We ran DFT (r2SCAN) on Y3GeC [Cmcm] and found that its local magnetic moment on Ge is -0.04 μ_B.

When monoclinic Mn5Ni3Li4O16 [P2/m] is calculated with r²SCAN+U (remark: the magnetic order is undecided), the largest atomic magnetic moment is 2.64 μ_B, the magnetization is 0.65 T, the abs(P(EF)) is 15 % and the energy advantage of parallel spin alignment over the best alternative arrangement is -10 meV per magnetic atom.

We ran r²SCAN+rVV10 on RbSmO2(10-14) [R-3m] covered by MnPt(110) [P4/mmm] and found that its shortest distance across the interface is 1.94 Å and its interface dipole is 2.93 eV.

We ran DFT (r2SCAN) on Bi2CuO4 [I4cm] (at 300 K) and found that its cubic force at classical thermal amplitudes (% of harmonic) is 17, its percentage contribution of four-phonon processes to the scattering of heat-carrying phonons is 7 and its percentage contribution of tunneling to thermal conductivity is 6.

We ran DFT (r2SCAN) on orthorhombic IrV2Nb [Ama2] and found that its V/N is 14.7 Å^3/atom.

We ran DFT (r2SCAN) on orthorhombic Ga10NiPr3 [Pmmm] and found that its unscreened intraband plasma energy is 3.58 eV, its smallest eigenvalue of the unscreened plasma frequency tensor is 2.12 eV, its lowest bulk plasmon energy is 14.02 eV, its solar absorptance of an opaque sample is 43 %, its daylight transmission at 10 nm thickness is 19 % and its hyperbolic bandwidth is 0.00 eV.

We ran DFT (r2SCAN) on tetragonal SnInPdRhBa [P4/nmm] and found that its calculated density is 7.99 g/cm^3, its formation energy ΔEcp relative to the most competing phases is 69 meV per atom, its E_coh per atom is 4.07 eV atom⁻¹ and its N(EF) is 0.62 per eV per atom.

We ran r²SCAN + SOC on La6FeGe2 [P-62m] and found that its anisotropy constant K is 0.19 MJ/m³ and its magnetic anisotropy ΔE is 0.31 meV per magnetic atom.

We ran DFT (r2SCAN) on β-Cu2P2O7 [C2/m] (remark: has imaginary modes; without LO-TO splitting) and found that its highest phonon wavenumber at q = 0 (without LO–TO splitting) is 1132 cm-1.

When rhombohedral Mn2MgNa2O6 [R-3] is calculated with r²SCAN+U shifted to the HSE06 gap, the long-wavelength refractive index is 2.07, the optical permittivity ε_opt is 4.28, the real part of the complex refractive index at 589 nm is 2.16, the long-wavelength Δn is 0.214, the refractive-index anisotropy at 589 nm is 0.253 and the Abbe number Vd is 16.

We ran r²SCAN shifted to the HSE06 gap on monoclinic HfSe2O6 [P2_1/c] and found that its long-wavelength refractive index is 1.84, its optical permittivity ε_opt is 3.37, its real part of the complex refractive index at 589 nm is 1.87, its long-wavelength Δn is 0.143, its refractive-index anisotropy at 589 nm is 0.153 and its Abbe number Vd is 38.

We ran r²SCAN+rVV10 on a (11-20)-oriented rhombohedral NbKSe2 surface [R3m] and found that its surface ionisation energy is 2.90 eV.

We ran DFT (r2SCAN) on La4Sn3 [I-43d] and found that its V/N is 34.1 Å^3/atom.

When CaHfNi4Si4 [P4/mmm] is calculated with DFT (r2SCAN), the single-crystal elastic constant C11 is 239 GPa, the single-crystal elastic constant C12 is 71.0 GPa, the single-crystal elastic constant C13 is 116 GPa, the single-crystal elastic constant C33 is 217 GPa, the single-crystal elastic constant C44 is 89.2 GPa and the single-crystal elastic constant C66 is 55.5 GPa.

When orthorhombic CuCs2Br2Cl2 [Cmce] is calculated with r²SCAN+rVV10, the magnetization is 0.051 T.

When monoclinic Ga2Au3Pd [C2/m] is calculated with DFT (r2SCAN), the unscreened intraband plasma energy is 5.54 eV, the smallest eigenvalue of the unscreened plasma frequency tensor is 5.00 eV, the plasmonic FOM (−Re ε/Im ε) at 633 nm is 0.90, the solar absorptance of an opaque sample is 29 %, the daylight transmission at 10 nm thickness is 27 % and the hyperbolic bandwidth is 0.00 eV.

When rhombohedral MnGe6Se8 [R-3] is calculated with r²SCAN+rVV10, the heat of formation is -0.24 eV atom⁻¹.

When BaSr2In6O12 [P-6] (at 300 K) is calculated with DFT (r2SCAN), the frequency at 50% cumulative lattice thermal conductivity is 56 cm-1 and the frequency at 90% cumulative lattice thermal conductivity is 166 cm-1.

We ran DFT (r2SCAN) on tetragonal Ir2RuCo [I4/mmm] and found that its D(EF) with spin-orbit interaction is 1.10 per eV per atom and its cohesive energy per atom with spin-orbit coupling (SOC) is 5.84 eV atom⁻¹.

When monoclinic CrKP2Se5S2 [C2] is calculated with r²SCAN+rVV10, the V/N is 26.2 Å^3/atom.

We ran DFT (PBEsol) on AgSc2CSn [P4/mmm] and found that its heat of formation is -0.39 eV atom⁻¹.

When rhombohedral TiIn2MnO6 [R3] is calculated with r²SCAN+U, the magnetization is 0.49 T.

We ran hybrid DFT (HSE06) on trigonal NiV2 [P-3m1] and found that its computed band gap is 0.00 eV.

When tetragonal SnMnZnO4 [P4_122] is calculated with r²SCAN+U, the V/N is 12.1 Å^3/atom.

We ran rVV10+SOC on monoclinic Hf2VSeS5 [Cm] and found that its net magnetization is 0.11 μB/atom.

When chromium substituting for tungsten (Cr_{W}) in monoclinic MoWSTe3 [Cm] (sublattice concentration 1/4) is calculated with HISS, the computed widest band gap in the vicinity of the Fermi level is 0.611 eV and the computed energy separation between the highest filled and lowest empty states is 0.611 eV.

We ran SCAN+rVV10 on trigonal CuNi2Ti3 [P-3m1] (remark: doubtful: it includes the strain energy of another functional's geometry) and found that its heat of formation is -0.32 eV atom⁻¹.

When Cs2LiMnCl6 [C2/m] is calculated with hybrid DFT (HSE06), the computed minimum direct band gap is 1.75 eV.

We ran r²SCAN with HSE06 band edges on Ho on Zn's site in ZnAl10O16 [R3m] (remark: further charges may be stable) and found that its non-4f unpaired-electron count for net charge +1 is 0.00 and its non-4f unpaired-electron count for net charge 0 is 1.

We ran DFT (r2SCAN) on monoclinic Gd2SiO5 [C2/c] (calculated at 300 K) and found that its κL along a is 3.1 W m-1 K-1, its κL along b is 3.1 W m-1 K-1 and its κ_lat (c axis) is 3.2 W m-1 K-1. Measurements on Gd2SiO5 (monoclinic, P21/c) find a thermal conductivity of 4.5 W/(m K) (single crystal, 303 K, undoped).

When monoclinic Bi2YRb3S6 [C2/m] is calculated with r²SCAN+rVV10, the hole band mass in a direction inclined at 2° to [100] is 0.81 m_e, the hole effective mass along b is 0.84 m_e and the valence-band hole effective mass at an angle of 2° to the reciprocal axis c* is 16 m_e.

When tetragonal RuCr2Nb3 [P4/mmm] is calculated with DFT (r2SCAN), the small-sphere absorption in water over the 400–700 nm range is 8.2 μm²/μm³ and the small-sphere absorption in water over the 700–1350 nm range is 3.7 μm²/μm³.